tetragonal FeCdO2 in P4/mmm, no. 123 was studied in SevenNet-l3i5 (machine-learned potential), where its unit cell volume (4 atoms) equals 49.80 Å³ and its volume per atom equals 12.45 Å³.